Within r2SCAN + spin-orbit coupling, valence-band holes in Hf3O12Y4 (space group P-1, triclinic) (remark: The holes are so heavy that they may hop rather than move in bands, which the calculation assumes) is found to have a thermoelectric power at 600 K and a carrier density of 1e+18 cm⁻³ of 822 μV/K, a thermoelectric power at 600 K and a carrier density of 1e+19 cm⁻³ of 624 μV/K, a thermoelectric power at 600 K and a carrier density of 1e+20 cm⁻³ of 425 μV/K and a thermoelectric power at 600 K and a carrier density of 1e+21 cm⁻³ of 229 μV/K.
Within HSE06 + spin-orbit coupling, CB electrons in BiO6SbSr (space group P-31c, trigonal) is found to have a thermoelectric power at 600 K and a carrier density of 1e+18 cm⁻³ of -493 μV/K, a thermoelectric power at 600 K and a carrier density of 1e+19 cm⁻³ of -298 μV/K and a thermoelectric power at 600 K and a carrier density of 1e+20 cm⁻³ of -128 μV/K.
Within HSE06 + spin-orbit coupling, valence-band holes in Ag2O5S2Sc2Sr3 (space group I4/mmm, tetragonal) is found to have a thermoelectric power at 600 K and a carrier density of 1e+18 cm⁻³ of 676 μV/K, a thermoelectric power at 600 K and a carrier density of 1e+19 cm⁻³ of 478 μV/K, a thermoelectric power at 600 K and a carrier density of 1e+20 cm⁻³ of 280 μV/K and a thermoelectric power at 600 K and a carrier density of 1e+21 cm⁻³ of 89 μV/K.
Within r2SCAN + spin-orbit coupling, CB electrons in wurtzite-derived Mg2N3Sb is found to have a thermoelectric power at 600 K and a carrier density of 1e+18 cm⁻³ of -401 μV/K, a thermoelectric power at 600 K and a carrier density of 1e+19 cm⁻³ of -211 μV/K and a thermoelectric power at 600 K and a carrier density of 1e+20 cm⁻³ of -71 μV/K.
Valence-band holes in CaO3Zr (space group R3c, rhombohedral) was studied in r2SCAN + spin-orbit coupling, where its thermoelectric power at 600 K and a carrier density of 1e+18 cm⁻³ equals 868 μV/K, its thermoelectric power at 600 K and a carrier density of 1e+19 cm⁻³ equals 670 μV/K, its thermoelectric power at 600 K and a carrier density of 1e+20 cm⁻³ equals 472 μV/K and its thermoelectric power at 600 K and a carrier density of 1e+21 cm⁻³ equals 274 μV/K.
CB electrons in Cu2MgSnTe4 (space group I-4, tetragonal) was studied in r2SCAN + spin-orbit coupling (remark: The undoped crystal's own electrons and holes change the coefficient by 10 μV/K or more up to 10¹⁹ per cm³ at 300 K, up to 10¹⁹ at 600 K and up to 10²⁰ at 900 K, and the second set's often at heavier doping and lower temperature too. Those values hang on the gap, and on giving electrons and holes the same relaxation time. r2SCAN usually makes a gap too narrow. HSE06 gives these bands a gap of 0.54 eV), where its thermoelectric power at 600 K and a carrier density of 1e+18 cm⁻³ equals -68 μV/K, its thermoelectric power at 600 K and a carrier density of 1e+19 cm⁻³ equals -119 μV/K, its thermoelectric power at 600 K and a carrier density of 1e+20 cm⁻³ equals -125 μV/K and its thermoelectric power at 600 K and a carrier density of 1e+21 cm⁻³ equals -62 μV/K.
Within r2SCAN + spin-orbit coupling, valence-band holes in AuCuIn2Se4 (space group I-42m, tetragonal) (remark: The undoped crystal's own electrons and holes change the coefficient by 10 μV/K or more up to 10¹⁹ per cm³ at 300 K, up to 10²⁰ at 600 K and up to 10²⁰ at 900 K, and the second set's often at heavier doping and lower temperature too. Those values, of which some even have their sign reversed, hang on the gap, and on giving electrons and holes the same relaxation time. r2SCAN usually makes a gap too narrow. HSE06 gives these bands a gap of 0.22 eV) is found to have a thermoelectric power at 600 K and a carrier density of 1e+18 cm⁻³ of -24 μV/K, a thermoelectric power at 600 K and a carrier density of 1e+19 cm⁻³ of 20 μV/K, a thermoelectric power at 600 K and a carrier density of 1e+20 cm⁻³ of 201 μV/K and a thermoelectric power at 600 K and a carrier density of 1e+21 cm⁻³ of 105 μV/K.
Holes in BiSbO3 (space group Pnnm) was studied in HSE06 + spin-orbit coupling, where its thermoelectric power at 600 K and a carrier density of 1e+18 cm⁻³ equals 785 μV/K, its thermoelectric power at 600 K and a carrier density of 1e+19 cm⁻³ equals 587 μV/K, its thermoelectric power at 600 K and a carrier density of 1e+20 cm⁻³ equals 389 μV/K and its thermoelectric power at 600 K and a carrier density of 1e+21 cm⁻³ equals 198 μV/K.